Formula  Space group  Method  Result
ferroelectric lithium metatantalate  -  PET-OMat-S (machine-learned potential)  volume of the unit cell (hexagonal axes) 324.7 Å³; number of formula units Z 6
SrAu9Al2  I41/amd  r²SCAN  volume of the unit cell 908.2 Å³; number of formula units Z 4